{"formula": "Bi1 S3 Y1", "sg": "P21/m, #11", "case": "hole transport", "xc": "HSE06 + spin-orbit coupling", "(PF/τ)_max (300 K) [×10¹⁰ W/(m K² s)]": 4.4, "(PF/τ)_max (600 K) [×10¹⁰ W/(m K² s)]": 10, "(PF/τ)_max (900 K) [×10¹⁰ W/(m K² s)]": 17}
{"formula": "Ag2 Ca1 S4 Sn1", "sg": "I-42m, #121", "case": "n-type conduction", "xc": "r2SCAN + spin-orbit coupling", "(PF/τ)_max (300 K) [×10¹⁰ W/(m K² s)]": 2.0, "(PF/τ)_max (600 K) [×10¹⁰ W/(m K² s)]": 5.4, "(PF/τ)_max (900 K) [×10¹⁰ W/(m K² s)]": 9.4}